Simulation summary

Crystal	Space group	Case	Theory	Remark	Result
orthorhombic Cd1 Mg1 Te2	Pmc21	Cd antisite on the Te site (CdTe), site at 0 0.16 0.63, multiplicity 2, Wyckoff letter a	r2SCAN+rVV10 with HSE06 band edges	-	0–0 transition energy for hole capture starting from charge state 0 1.26 eV; E_rel (h⁺ capture at q = 0) 0.63 eV; average phonon energy ⟨ħω⟩ for hole trapping at a defect of charge 0 13 meV; classical hole capture barrier (q = 0) 0.16 eV; emission maximum assuming radiative hole capture by a center of charge 0 0.63 eV; emission FWHM at 300 K for hole capture in charge state 0 0.43 eV
Na2CdCl4	Pbam	electrons	HSE06 with spin–orbit coupling	-	Seebeck coefficient at 300 K and a carrier concentration of 1e+18 cm⁻³ -380 uV/K; Seebeck coefficient at 300 K and a carrier concentration of 1e+19 cm⁻³ -192 uV/K; Seebeck coefficient at 300 K and a carrier concentration of 1e+20 cm⁻³ -58 uV/K
YTiGe	I4/mmm	-	DFT (r2SCAN)	-	elastic stiffness constant C11 144 GPa; elastic stiffness constant C12 66.8 GPa; elastic stiffness constant C13 55.4 GPa; elastic stiffness constant C33 171 GPa; elastic stiffness constant C44 62.9 GPa; elastic stiffness constant C66 96.6 GPa
sphalerite-type CdTe	-	uniaxially strained by +1.6% along [110]	DFT-LDA	-	lowest ω_opt(Γ) (< 0 if imaginary) 148.0 cm^-1
Fe4Te3Se	P1	-	r2SCAN+rVV10	-	valence band DOS mass 7.3 m_0; VB effective density of states at 300 K 4.9e+20 per cm³; VB1–VB2 splitting in the spin channel of the VBM 0.06 eV
rhombohedral As3 Ga3 In1 P1	R3m	(11-20) surface, 6.1 Å slab	hybrid DFT (HSE06)	-	average nearest-neighbor distance 2.440 Å; distance between the top and bottom atomic planes of the slab 4.856 Å; shortest interatomic distance 2.344 Å
tetragonal Li1 Ru1 Zn2	P4/mmm	-	PBEsol+DMFT	-	largest local d moment surviving at long times in the paramagnet 0.094 Bohr magnetons; maximum instantaneous local moment of a d shell 1.335 Bohr magnetons; quasiparticle mass renormalisation 1.173
monoclinic Ca1 Cr1 Fe1 La1 O6	Pc	-	r2SCAN+U and HSE06	-	elastic stiffness constant C46 0.8 GPa
hexagonal Co1 Ru1 Ta1	P63/mmc	-	DFT (PBEsol)	-	mean density of states in a window of roughly ±0.2 eV centred on EF 0.657 states/eV per atom; arithmetic mean of the Voigt and Reuss shear moduli 113.9 GPa; Young's modulus E in the Hill approximation 301.3 GPa; single-crystal elastic constant C11 488.1 GPa; single-crystal elastic constant C12 206.4 GPa; single-crystal elastic constant C13 165.4 GPa
hexagonal Ag2 P1 Sb1 Sr2	P-6m2	-	MACE-MPA-0 (machine-learned potential)	-	heat of formation -0.73 eV per atom
rhombohedral Ni1 O3 Ti1	R3c	-	r2SCAN+U	-	Pugh ratio (K/G) 2.33; longitudinal sound velocity vL 7.84 km s⁻¹; transverse elastic wave velocity vt 4.09 km s⁻¹; average elastic wave velocity vm 4.58 km s⁻¹; characteristic Debye temperature Θ 630 K; lower limit of lattice thermal conductivity 1.9 W/m-K
trigonal In3 O2 Sc9	P-3m1	-	DFT (r2SCAN)	-	volume dependence of the magnetic moment, ∂ln m/∂ln V 1.28; inverse volume compressibility 88.2 GPa
tetragonal Bi2 Cu1 Sn1	I-42d	-	PET-OMAD-S (machine-learned potential)	-	bulk modulus B 45 GPa
Nb4GaB	P4/mcc	-	DFT (r2SCAN)	-	n(Nb 4d) per atom summed over filled states 4.1; band center ε_4d − EF of occupied Nb states -2.08 eV; n(Ga 4s) per atom summed over filled states 1.0; band center ε_4s − EF of occupied Ga states -7.06 eV; n(Ga 4p) per atom summed over filled states 2.3; band center ε_4p − EF of occupied Ga states -2.92 eV
Y6Sn2TeSe3	C2/m	-	r2SCAN+rVV10	-	interband ε2 at 0.5 eV 13; interband ε2 at 0.75 eV 11; interband ε2 at 1 eV 9.2; interband ε2 at 1.25 eV 9.9; interband ε2 at 1.5 eV 9.2; interband ε2 at 2 eV 9.8
orthorhombic Co6 In5 Mn1	Cmmm	-	DFT (r2SCAN)	-	ħω_p 3.12 eV; r.m.s. Fermi speed 3.41 ×10⁵ m/s; ρλ 18.6 ×10⁻¹⁶ Ω m²; lowest plasma frequency ωp 2.42 eV; ħω_p (max) 4.09 eV; ρ × λ (best axis) 11.2 ×10⁻¹⁶ Ω m²
Ta2Nb5Au	I4/mmm	-	DFT (r2SCAN)	-	elastic stiffness constant C11 273 GPa; elastic stiffness constant C12 150 GPa; elastic stiffness constant C13 151 GPa; elastic stiffness constant C33 278 GPa; elastic stiffness constant C44 66.0 GPa; elastic stiffness constant C66 65.9 GPa
WMo3Se4S4	P3m1	at 600 K	r2SCAN+rVV10	-	frequency ω at which the normalized cumulative κL of 100 nm grains reaches 50% 103 cm^-1; frequency ω at which the normalized cumulative κL of 100 nm grains reaches 90% 164 cm^-1
monoclinic Ca1 Ga1 Li1 N2	P21/c	-	hybrid DFT (HSE06)	-	calculated Eg 3.50 eV
InGeS3	C2/m	at 1 GPa	rev-vdW-DF2	-	atomic volume 22.2 Å^3/atom
triclinic F6 Pd1 Tl1	P-1	-	DFT (r2SCAN)	-	electron effective mass along a direction 8° from the reciprocal axis c* 1.4 m_0; me* at 6° from a 2.4 m_0; conduction-band effective mass 20° off the ac-plane normal 3.0 m_0
monoclinic C3 Mo2 Pu2	C2/m	-	DFT (r2SCAN)	-	mass density 11.44 g/cm3; energy above the convex hull of competing phases -37 meV per atom; cohesive energy per atom 6.08 eV per atom; DOS at the Fermi level 0.50 per eV per atom
amorphous Al2O3 covered by crystalline Nb3Mo, interfacial oxygen 7 nm⁻²	-	-	DFT (r2SCAN)	a learned potential made the glass; this method failed its lab check	effective gate work function φm,eff 3.953 eV
tetragonal Cu1 Mg2 Sc1	I4/mmm	-	PET-OMat-S (machine-learned potential)	-	bulk modulus B 53 GPa